Computed values

According to ensemble Monte Carlo (on r2SCAN's valleys corrected by HSE06), SrGa2S4 in Cccm has a (v_peak − v_d(2E_peak))/v_peak for electrons of 9 %, a peak drift velocity v_p of electrons of 0.966 10⁷ cm/s, an electric field to reach 90% of the maximum electron drift velocity of 160 kV/cm, a Monte Carlo electron mobility along the field of 86 cm²/Vs, an average energy per electron in an electric field of 100 kV/cm of 0.064 eV and a transient electron drift velocity averaged over the initial 50 nm at 100 kV/cm of 0.65 10⁷ cm/s.